Calculated properties

| Compound | Symmetry | Functional | Remark | Result |
|---|---|---|---|---|
| orthorhombic BaSi2 | Pnma | r²SCAN | - | unit-cell volume 707.8 Å³; number of formula units Z 8 |
| BaLaMnFeO$_6$ | P4/nmm | r²SCAN | - | cell volume V 238.8 Å³; number of formula units Z 2; volume per atom 11.94 Å³ |
| LaCu$_2$Zn$_2$ | I4/mmm | HSE | - | unit cell volume 188.1 Å³; number of atoms in the cell 10 |
| RbH | Cmcm | r2SCAN+rVV10 | - | volume of the conventional unit cell 191.3 Å³; number of formula units Z 4; volume per atom 23.91 Å³ |
| Ag$_8$Sn$_3$ | C2/m | r²SCAN | - | volume of the unit cell 420.9 Å³; number of formula units Z 2 |
| ZrV$_2$O | Cmmm | HSE | doubtful: it relaxed to a cell whose proportions differ from the given one's by over 8% | unit cell volume 106.2 Å³; number of formula units Z 2 |
| Li$_3$PTe$_4$ | P$\bar{4}$3m | revTPSS | - | unit-cell volume 311.6 Å³; number of formula units Z 1 |
| La$_2$Co$_4$Bi$_3$As | Amm2 | MACE-MPA-0 (machine-learned potential) | - | volume of the conventional unit cell (20 atoms) 419.7 Å³ |
| InZnAs$_2$ | P2/m | HSE03 | - | cell volume 87.17 Å³; number of atoms in the cell 4 |
| HfWCu$_4$ | F$\bar{4}$3m | r²SCAN | - | cell volume V (24 atoms) 328.3 Å³ |
| Zr$_3$Fe$_2$Co | P4/mmm | SevenNet-l3i5 (machine-learned potential) | - | conventional cell volume 96.80 Å³; number of atoms in the cell 6 |
| dibarium nitride | P4/nmm | HSE | - | cell volume V 272.2 Å³; number of formula units Z 2; volume per atom 45.37 Å³ |
| ordered In$_{0.5}$Ga$_{0.5}$As | Pmc2$_1$ | GGA-PBEsol | - | volume of the conventional unit cell (8 atoms) 202.4 Å³; volume per atom 25.30 Å³ |
| Ca$_2$Y$_2$O$_5$ | P$\bar{1}$ | r²SCAN | - | volume of the unit cell 275.9 Å³; number of formula units Z 2; volume per atom 15.33 Å³ |
| Ba$_4$Zn$_2$O | P4/nmm | r²SCAN | - | unit cell volume (Z = 2) 545.6 Å³ |
| Sr2Zn2P3 | C2/m | r²SCAN | - | cell volume (Z = 4) 616.3 Å³ |
| barium tellurite | P2$_1$/m | r²SCAN | - | conventional cell volume (10 atoms) 187.7 Å³ |
| cerium monosilicide | Pnma | rev-vdW-DF2 | - | volume of the conventional unit cell (8 atoms) 184.4 Å³ |
| Sm2YCdZn4 | R-3m | LDA | - | conventional cell volume (hexagonal axes, 24 atoms) 490.1 Å³ |
| Mn$_3$Cr$_2$Se$_6$ | C2/m | r²SCAN | - | unit cell volume (Z = 2) 446.6 Å³ |
| Zn$_2$Ge$_2$AsP$_3$ | C2 | r²SCAN | - | unit cell volume 328.2 Å³; number of atoms in the cell 16 |
| TiNiCuIn | F$\bar{4}$3m | r²SCAN | - | unit cell volume 229.9 Å³; number of formula units Z 4; volume per atom 14.37 Å³ |
| silver selenide | Pnma | r²SCAN | - | conventional cell volume (Z = 4) 244.7 Å³ |
| cherepanovite (rhodium monoarsenide) | - | LDA | - | volume of the unit cell (8 atoms) 120.0 Å³ |
| Ba$_2$La$_3$AsSe$_2$S$_2$ | I4/mmm | r²SCAN | - | unit cell volume 605.4 Å³; number of atoms in the cell 20 |
| CoGaGe | P4/nmm | SevenNet-l3i5 (machine-learned potential) | - | unit cell volume 87.41 Å³; number of formula units Z 2 |
| Cs$_2$TlP$_7$ | Cm | r2SCAN+rVV10 | - | unit cell volume (Z = 2) 590.8 Å³; volume per atom 29.54 Å³ |
| GaAl2N3 | Cm | r²SCAN | - | volume of the conventional unit cell 257.5 Å³; number of formula units Z 4 |
| FeRhAs$_2$ | Pmn2$_1$ | GGA-PBEsol | - | volume of the unit cell 112.6 Å³; number of atoms in the cell 8 |
| Cs$_6$BiSbTe$_6$ | R3m | HSE | - | cell volume (hexagonal axes) 2105 Å³; number of atoms in the cell 42; volume per atom 50.13 Å³ |
| HfMoN2 | P-6m2 | GGA-PBEsol | - | unit cell volume 42.34 Å³; number of formula units Z 1 |
| ZrTaOs$_2$Si$_2$ | Pmn2$_1$ | r²SCAN | - | unit-cell volume 185.2 Å³; number of formula units Z 2 |